Simulation summary

We ran vdW-DF-cx on NiAu3In8 in Pm-3m (remark: doubtful) and found that its alloy formation enthalpy from the Fm-3m parent compounds AuIn2 and NiIn2 is 3.942 meV/atom.